Calculated properties

With DFT-r2SCAN, we obtain for Zr2CuAl3 in R-3m a magnetization of 0.17 T and a spin polarization P at the Fermi energy of -19 %. Calculations on Ga20Nb4PO39N in P1 with DFT-r2SCAN yield a magnetization of 0.00 T. Calculations on ScMn7Fe5 in Cm with DFT-r2SCAN yield a magnetization of 0.91 T and a spin polarization P at the Fermi energy of 5 %. With DFT-r2SCAN, we obtain for Cr2Ni9Rh in P4/mmm a magnetization of 1.08 T and a spin polarization P at the Fermi energy of 2 %. With DFT-r2SCAN, we obtain for V2Se3 in P1 a magnetization of 0.44 T. With DFT-r2SCAN, we obtain for MgFe22B6 in Fm-3m a magnetization of 2.09 T and a spin polarization P at the Fermi energy of -49 %. Calculations on Bi2ZnCrO6 in P1 with r2SCAN+U yield a magnetization of 0.18 T. With r2SCAN+U+rVV10, we obtain for Sr2MnO3Br in P4/nmm a magnetization of 0.40 T and a spin polarization P at the Fermi energy of 100 %. With DFT-r2SCAN, we obtain for TiCo2Rh in P4/mmm a magnetization of 0.64 T and a spin polarization P at the Fermi energy of -82 %. With DFT-r2SCAN, we obtain for LuTiGe in P4/nmm a magnetization of 0.10 T and a spin polarization P at the Fermi energy of -33 %. With DFT-r2SCAN, we obtain for Mn3Ir in Cmcm a magnetization of 0.81 T and a spin polarization P at the Fermi energy of -39 %. Calculations on Ti3VFe4 in P4/mmm with DFT-r2SCAN yield a magnetization of 0.25 T and a spin polarization P at the Fermi energy of 6 %.